DFT results

Task: estimate the DFT (r2SCAN) result for Li$_{4}$Ga$_{3}$Si$_{3}$O$_{12}$Cl sodalite.
Answer: hydrostatic bulk modulus 58.7 GPa

Task: estimate the DFT (r2SCAN) result for tetragonal La$_{2}$AgZn (P4/mmm).
Answer: hydrostatic bulk modulus 49.9 GPa